Within r²SCAN+rVV10, tristrontium diphosphide (Sr₃P₂) (space group I4̄2d) is found to have a unit cell volume of 2402 Å³ and a number of formula units Z of 16.
NdNiSb (space group P63/mmc) was studied in r²SCAN, where its unit cell volume (Z = 2) equals 136.4 Å³.
Fe₂HfO₅ (space group Cmcm) was studied in r²SCAN, where its unit cell volume (32 atoms) equals 391.4 Å³.
Within r²SCAN+U, Tl2PbNp3O12 (space group C2/m) is found to have a unit cell volume (36 atoms) of 617.0 Å³.
BeCo (space group Pm3̄m) was studied in GGA-PBEsol, where its unit cell volume equals 16.86 Å³ and its number of atoms in the cell equals 2.
NbPtS₂Se₂ (space group P3̄m1) was studied in rVV10, where its unit cell volume (Z = 1) equals 129.2 Å³.
Within GGA-PBEsol, CsCuS (space group Cmcm) is found to have a unit cell volume of 389.6 Å³ and a number of atoms in the cell of 12.
Within rev-vdW-DF2, TiPtS₂Te₂ (space group P2/m) is found to have a unit cell volume of 137.6 Å³ and a number of atoms in the cell of 6.